Computed values

La<sub>2</sub>Ni<sub>3</sub>PtSi<sub>2</sub>Ge<sub>2</sub> [I2<sub>1</sub>2<sub>1</sub>2<sub>1</sub>] was studied in DFT (r2SCAN), where its V/N equals 17.1 Å3/atom.
In<sub>4</sub>Ga<sub>3</sub>P<sub>3</sub>As<sub>4</sub> [R3m] (uniaxial strain ∥ [0001]: +3%) was studied in PET-OMat-S (machine-learned potential), where its V/N equals 26.3 Å3/atom.
Ag<sub>3</sub>TaTe<sub>4</sub> [P-43m] was studied in r2SCAN+rVV10, where its V/N equals 32.0 Å3/atom.
Within r2SCAN+rVV10, Rb<sub>2</sub>PbP<sub>2</sub>S<sub>6</sub> [R-3m] is found to have a V/N of 28.0 Å3/atom.
Within HISS, RuPd<sub>2</sub>Al<sub>3</sub> [P4/mmm] is found to have a V/N of 13.7 Å3/atom.
HfZrIrPd [F-43m] was studied in DFT (r2SCAN), where its V/N equals 17.9 Å3/atom.
FeAuF<sub>6</sub> [R-3] ((10-10)-plane biaxial strain: -1.6%) was studied in DFT (PBEsol), where its V/N equals 14.4 Å3/atom.
Within r2SCANh, Zn<sub>8</sub>Ge<sub>4</sub>Si<sub>4</sub>BiP<sub>15</sub> [P1] is found to have a V/N of 19.9 Å3/atom.